Simulation summary

HgLi₂O₂ [I4/mmm, no. 139] was studied in r2SCAN, where its E_form equals -1.36 eV per atom.

Within r2SCAN, Ag5Bi2F12 [C2/m] is found to have a distance between the nearest silver and fluorine atoms of 2.15 angstrom and a distance between the nearest bismuth and fluorine atoms of 2.27 angstrom.

AuCo₂FeN [P4/mmm, no. 123] was studied in r2SCAN + spin-orbit coupling, where its magneto-crystalline anisotropy energy density K_MCA equals 1.49 MJ/m³, its magneto-crystalline anisotropy energy E_MCA equals 0.18 meV per magnetic atom, its anisotropy field equals 3.0 T, its magnetic hardness parameter √(K/(μ₀M_s²)) equals 1.10, its theoretical maximum energy product equals 305 kJ/m³ and its spin magnetization equals 1.24 T.

Within r2SCAN+rVV10, Al4SbAs3 [P-43m] is found to have an average linear CTE at 1000 K of 5.5 10⁻⁶/K and an average linear CTE at 1300 K of 5.6 10⁻⁶/K.

Within r2SCAN, LuSbTe [I4/mmm] is found to have a lowest zone-center optical phonon frequency (negative if imaginary) of -41.36 1/cm.

Within r2SCAN+rVV10, C₃₄H₃₈N₄O₂ [P-1, no. 2] is found to have a distance between the nearest carbon and hydrogen atoms of 1.08 angstrom, a distance between the nearest carbon and nitrogen atoms of 1.16 angstrom, a distance between the nearest carbon and oxygen atoms of 1.36 angstrom and a shortest C–C bond length of 1.37 angstrom.

Within r2SCAN, Cr₃V₂ [I4/mmm, no. 139] is found to have a zz component of the V electric-field-gradient tensor in its principal axis system of 0.05 ×10²¹ V/m², a V quadrupolar asymmetry parameter η_Q of 0.00, an absolute value of the nuclear quadrupole coupling constant of vanadium of 0.059 MHz and a V NQR frequency ν_NQR (highest line) of 0.013 MHz.

ZnPt₆Y₂B [R-3m, no. 166] was studied in r2SCAN, where its zz component of the B electric-field-gradient tensor in its principal axis system equals -0.34 ×10²¹ V/m², its B quadrupolar asymmetry parameter η_Q equals 0.00, its absolute value of the nuclear quadrupole coupling constant of boron equals 0.334 MHz and its B NQR frequency ν_NQR (highest line) equals 0.167 MHz.

AuSbO₃ [C2/m, no. 12] was studied in r2SCAN, where its bulk modulus K equals 77 GPa.

Within a dielectric-dependent hybrid + spin-orbit coupling, the β-(InₓGa₁₋ₓ)₂O₃ (x = 0.125)/β-AlInₓGa₁₋ₓO₃ (x = 0.25) heterojunction on β-AlIn₀.₂₅Ga₀.₇₅O₃(010) is found to have a conduction band offset of β-AlIn₀.₂₅Ga₀.₇₅O₃ with respect to β-In₀.₂₅Ga₁.₇₅O₃ of 0.878 eV, a theoretical energy gap of β-In₀.₂₅Ga₁.₇₅O₃ of 4.869 eV and a theoretical energy gap of β-AlIn₀.₂₅Ga₀.₇₅O₃ of 5.796 eV.

An arsenic dopant on a selenium site (AsSe) in Ba₃P₂Se₈ [P2₁/c, no. 14] (Wyckoff position 4e at (0.12, 0.55, 0.15)) was studied in DD-RSH-CAM, where its (3+/2+) CTL above the VBM equals 0.09 eV, its (3+/2+) CTL below the CBM equals 2.36 eV, its (2+/1+) CTL above the VBM equals 0.37 eV, its (2+/1+) CTL below the CBM equals 2.08 eV, its (1+/0) CTL above the VBM equals 1.15 eV and its (1+/0) CTL below the CBM equals 1.30 eV.

monoclinic NbAs₂(001)/L10 MnPt(101) was studied in r2SCAN+rVV10, where its W_sep equals 2.91 J/m^2, its d_min (film–substrate) equals 2.54 angstrom and its contact potential difference Φ(NbAs₂) − Φ(MnPt) equals -1.00 eV.